Simulation summary

CaHI [P4/nmm] by r²SCAN+rVV10 -> mean Bader basin volume (Ca) 13.9 Å³, mean Bader basin volume (H) 11.1 Å³, mean Bader basin volume (I) 45.3 Å³
Mg5 Zn4 [C2/m] by DFT (r2SCAN) -> mean Bader basin volume (Mg) 7.9 Å³, mean Bader basin volume (Zn) 33.1 Å³
LuP3O9 [Cc] by DFT (r2SCAN) -> mean Bader basin volume (Lu) 12.0 Å³, mean Bader basin volume (P) 2.8 Å³, mean Bader basin volume (O) 17.4 Å³
Sc3AgGa2 [P4/mmm] by DFT (r2SCAN) -> mean Bader basin volume (Sc) 12.2 Å³, mean Bader basin volume (Ag) 26.5 Å³, mean Bader basin volume (Ga) 25.8 Å³
Ca4 Sc1 Te5 [I4/mmm] by r²SCAN+rVV10 -> mean Bader basin volume (Ca) 14.4 Å³, mean Bader basin volume (Sc) 14.0 Å³, mean Bader basin volume (Te) 46.4 Å³
Cl6 Hg1 Pd1 [P-31c] by r²SCAN+rVV10 -> mean Bader basin volume (Hg) 20.1 Å³, mean Bader basin volume (Pd) 12.6 Å³, mean Bader basin volume (Cl) 27.8 Å³
LaMgAg2 [Fm-3m] by DFT (r2SCAN) -> mean Bader basin volume (La) 22.8 Å³, mean Bader basin volume (Mg) 9.3 Å³, mean Bader basin volume (Ag) 31.2 Å³
C$_{15}$H$_{16}$N$_2$O$_2$ [P-1] by r²SCAN+rVV10 -> mean Bader basin volume (C) 10.3 Å³, mean Bader basin volume (H) 5.8 Å³, mean Bader basin volume (O) 17.2 Å³, mean Bader basin volume (N) 15.5 Å³